| Formula | Symmetry | Theory | Calculated Eg^dir [eV] | Calculated band-gap energy (incl. SOC) [eV] |
|---|---|---|---|---|
| IO3ThY | P-3m1 | HSE06 hybrid DFT | 3.78 | 3.27 |